First-principles data

BaO6S2 (R3) was studied in r2SCAN+D3(BJ) (remark: doubtful), where its unit cell volume (hexagonal axes, 27 atoms) equals 524.3 Å³.

Within PET-OMAD-S (machine-learned potential), Mg7Zn (P-6m2) is found to have a unit cell volume of 168.4 Å³ and a number of atoms in the cell of 8.

Within r2SCAN meta-GGA, RhAu2Zn4 (I4/mmm) is found to have a unit cell volume (Z = 2) of 224.3 Å³.

HfIr2Sc (Fm-3m) was studied in r2SCAN+rVV10, where its unit cell volume (Z = 4) equals 270.4 Å³.

CrIr2Rh (I-4m2) was studied in DFT (PBEsol), where its unit cell volume equals 106.4 Å³, its number of atoms in the cell equals 8 and its volume per atom equals 13.31 Å³.

BeP4Zn (P21/c) was studied in r2SCAN meta-GGA, where its unit cell volume equals 428.2 Å³ and its number of atoms in the cell equals 24.

Within DFT (PBEsol), ZrO2 (Pca21) is found to have a unit cell volume (12 atoms) of 134.8 Å³.

Within DFT (PBEsol), F7HO2V4 (P1) is found to have a unit cell volume of 159.5 Å³ and a number of formula units Z of 1.

Within EAM (force field), 4H-Cu (P63/mmc) is found to have a unit cell volume of 47.18 Å³, a number of atoms in the cell of 4 and a volume per atom of 11.79 Å³.

Within rVV10, MoS6TaW (P3m1) is found to have a unit cell volume (Z = 1) of 169.8 Å³.

Pd2Si (dipalladium silicide) (P4/nmm) was studied in r2SCAN+SOC, where its unit cell volume equals 87.56 Å³ and its number of atoms in the cell equals 6.

Within PET-OMat-S (machine-learned potential), Bi2Mg4Se (P4/mmm) is found to have a unit cell volume of 203.7 Å³ and a number of formula units Z of 1.